First-principles data

La2(C4O4)(SO4)2·4H2O [P21/c] / r2SCAN+rVV10 / Pugh's ductility index (B/G): 2.59 / longitudinal sound velocity: 4.76 km/s / transverse speed of sound: 2.40 km/s / Debye-averaged speed of sound: 2.69 km/s / T_Debye: 365 K / minimum phonon thermal conductivity: 1.1 W/m-K
Ge2 Mg1 O8 Sr3 [C2/c] / r²SCAN / Pugh's ductility index (B/G): 1.78 / longitudinal sound velocity: 5.89 km/s / transverse speed of sound: 3.34 km/s / Debye-averaged speed of sound: 3.71 km/s / T_Debye: 463 K / minimum phonon thermal conductivity: 1.2 W/m-K
AgAuZn [P63/mmc] / r²SCAN (remark: metallic, and in good metals electrons carry most of the heat) / Pugh's ductility index (B/G): 4.37 / longitudinal sound velocity: 3.52 km/s / transverse speed of sound: 1.47 km/s / Debye-averaged speed of sound: 1.67 km/s / T_Debye: 195 K / minimum phonon thermal conductivity: 0.56 W/m-K
Ca5 Ge8 Ni17 [Amm2] / r²SCAN (remark: metallic, and in good metals electrons carry most of the heat) / Pugh's ductility index (B/G): 2.28 / longitudinal sound velocity: 5.36 km/s / transverse speed of sound: 2.82 km/s / Debye-averaged speed of sound: 3.16 km/s / T_Debye: 382 K / minimum phonon thermal conductivity: 1.0 W/m-K
monoclinic RhBi2 / r²SCAN (remark: metallic, and in good metals electrons carry most of the heat) / Pugh's ductility index (B/G): 2.08 / longitudinal sound velocity: 3.61 km/s / transverse speed of sound: 1.96 km/s / Debye-averaged speed of sound: 2.18 km/s / T_Debye: 223 K / minimum phonon thermal conductivity: 0.49 W/m-K
Cr3 Ni1 O16 P4 [Pm] / r2SCAN+U / Pugh's ductility index (B/G): 1.29 / longitudinal sound velocity: 6.69 km/s / transverse speed of sound: 4.13 km/s / Debye-averaged speed of sound: 4.55 km/s / T_Debye: 614 K / minimum phonon thermal conductivity: 1.7 W/m-K
Cr2 O8 Sr1 Zn1 [R-3] / r²SCAN / Pugh's ductility index (B/G): 1.93 / longitudinal sound velocity: 4.97 km/s / transverse speed of sound: 2.75 km/s / Debye-averaged speed of sound: 3.06 km/s / T_Debye: 393 K / minimum phonon thermal conductivity: 1.1 W/m-K
Pd4GaAl3 [R3] / r²SCAN (remark: metallic, and in good metals electrons carry most of the heat) / Pugh's ductility index (B/G): 2.37 / longitudinal sound velocity: 5.55 km/s / transverse speed of sound: 2.88 km/s / Debye-averaged speed of sound: 3.22 km/s / T_Debye: 394 K / minimum phonon thermal conductivity: 1.1 W/m-K
In1 Nd2 Rh2 [P4/mbm] / r²SCAN (remark: metallic, and in good metals electrons carry most of the heat) / Pugh's ductility index (B/G): 3.18 / longitudinal sound velocity: 3.86 km/s / transverse speed of sound: 1.82 km/s / Debye-averaged speed of sound: 2.05 km/s / T_Debye: 215 K / minimum phonon thermal conductivity: 0.52 W/m-K
tetragonal γ-lithium metaaluminate / r²SCAN / Pugh's ductility index (B/G): 1.84 / longitudinal sound velocity: 8.12 km/s / transverse speed of sound: 4.56 km/s / Debye-averaged speed of sound: 5.07 km/s / T_Debye: 692 K / minimum phonon thermal conductivity: 2.0 W/m-K; vs experiment: LiAlO2 (phase not stated): Debye temperature 676 K (calorimetric, low-temperature heat capacity)
Co4 Ga1 Ge3 Sc2 [P-4m2] / r²SCAN (remark: metallic, and in good metals electrons carry most of the heat) / Pugh's ductility index (B/G): 3.84 / longitudinal sound velocity: 5.16 km/s / transverse speed of sound: 2.27 km/s / Debye-averaged speed of sound: 2.56 km/s / T_Debye: 312 K / minimum phonon thermal conductivity: 0.90 W/m-K
Sr-hardystonite (distrontium zinc disilicate) / r²SCAN / Pugh's ductility index (B/G): 2.07 / longitudinal sound velocity: 6.26 km/s / transverse speed of sound: 3.39 km/s / Debye-averaged speed of sound: 3.79 km/s / T_Debye: 470 K / minimum phonon thermal conductivity: 1.3 W/m-K